With r²SCAN, we obtain for In3Al2Sb3As2 (Cm) (-2% biaxial strain in the (001) plane) an E(ε) − E(0) of 7.253 meV per atom and an average in-plane stress (tensile positive) of -1.975 GPa.
With r²SCAN, we obtain for NiPtSi (P4/nmm) a crystallographic density D_x of 12.33 g/cc, an average nearest-neighbor distance ⟨d_NN⟩ of 2.323 Å, a lattice parameter a of 3.555 Å, a unit-cell edge length c of 6.007 Å and an average distance between Pt and its 13 nearest neighbours of 2.776 Å.